Q: What does rSCAN give for PtNi$_3$SiGe (No. 187)?
A: The unit cell volume is 74.20 Å³ and the number of formula units Z is 1.

Q: What does r²SCAN+D3(BJ) give for MoO2 (Fd-3m)?
A: The unit cell volume (48 atoms) is 543.5 Å³.

Q: What does rev-vdW-DF2 give for W$_2$Se$_3$S (No. 6)?
A: The unit cell volume is 120.1 Å³ and the number of formula units Z is 1.

Q: What does HSE06+D3 give for In$_2$TeS$_4$ (No. 12)?
A: The unit cell volume is 383.5 Å³ and the number of atoms in the cell is 14.

Task: estimate the r²SCAN result for MnFe$_3$B$_2$ (No. 38).
Answer: unit cell volume (12 atoms) 112.9 Å³ and volume per atom 9.410 Å³

Q: What does GGA-PBEsol give for VWGeSi$_3$ (No. 99)?
A: The unit cell volume is 80.06 Å³, the number of atoms in the cell is 6 and the volume per atom is 13.34 Å³.

Q: What does r²SCAN give for KSmAg$_6$Sc$_3$NbO$_{12}$ (No. 149)?
A: The unit cell volume (Z = 1) is 360.7 Å³.

Q: What does PET-OMat-S (machine-learned potential) give for Cu2InSb (P4/mmm)?
A: The unit cell volume (4 atoms) is 74.44 Å³ and the volume per atom is 18.61 Å³.

Q: What does RPBE+U give for MgCdSe2 (R3m)?
A: The unit cell volume (hexagonal axes) is 353.0 Å³ and the number of formula units Z is 3.

Task: estimate the GGA-PBE result for YNbO$_2$S$_2$ (No. 115).
Answer: unit cell volume 101.1 Å³ and number of formula units Z 1

Task: estimate the PET-OMAD-S (machine-learned potential) result for Pb$_3$Sn$_2$S$_3$Te$_2$ (No. 160).
Answer: unit cell volume (hexagonal axes, 30 atoms) 832.4 Å³

Q: What does PBE+D3(BJ) give for CdSe (No. 154)?
A: The unit cell volume (Z = 3) is 145.2 Å³.

Q: What does PBE+U give for ErGdIr$_2$Ge$_4$ (No. 71)?
A: The unit cell volume is 618.6 Å³, the number of formula units Z is 4 and the volume per atom is 19.33 Å³.

Q: What does GGA-PBEsol give for Cs2ThI4Br2 (I4/mmm)?
A: The unit cell volume (18 atoms) is 794.0 Å³.

Q: What does SevenNet-l3i5 (machine-learned potential) give for Sc2CoSiGe (C2/m)?
A: The unit cell volume (20 atoms) is 332.5 Å³.

Task: estimate the GGA-PBE result for Zr$_3$NbN$_4$ (No. 65).
Answer: unit cell volume 189.4 Å³ and number of formula units Z 2

Task: estimate the r²SCAN result for HfOsBe (No. 189).
Answer: unit cell volume 127.3 Å³, number of formula units Z 3 and volume per atom 14.14 Å³

Task: estimate the OFR2 result for MoHf$_2$C$_3$ (No. 156).
Answer: unit cell volume (Z = 1) 87.43 Å³

Task: estimate the r²SCAN result for UB$_{12}$ (No. 225).
Answer: unit cell volume 413.4 Å³, number of atoms in the cell 52 and volume per atom 7.950 Å³

Q: What does r²SCANh give for Ba$_8$Sr$_7$CdTi$_{16}$O$_{48}$ (No. 107)?
A: The unit cell volume is 1981 Å³, the number of formula units Z is 2 and the volume per atom is 12.38 Å³.

Q: What does revPBE give for ordered In$_{0.25}$Ga$_{0.25}$Al$_{0.5}$Sb (No. 25)?
A: The unit cell volume is 260.6 Å³, the number of atoms in the cell is 8 and the volume per atom is 32.58 Å³.

Q: What does PET-OMat-S (machine-learned potential) give for NbP (No. 43)?
A: The unit cell volume (Z = 8) is 258.5 Å³.

Task: estimate the HSE06 result for Nb$_2$VO$_6$ (No. 12).
Answer: unit cell volume 225.0 Å³, number of atoms in the cell 18 and volume per atom 12.50 Å³

Task: estimate the r²SCAN result for LaPdSnGe (No. 63).
Answer: unit cell volume 375.8 Å³ and number of formula units Z 4